Computed values

[HSE with exact exchange tuned to Koopmans' condition for each design] hole in corundum-structured Al2O3 under strains of 0% and −1%: energy lowering from the delocalized to the self-trapped state = 0.697 eV, energy barrier for hopping = 0.124 eV, optical trap depth = 2.52 eV, remaining energy (after removal of the hole) = 0.000 eV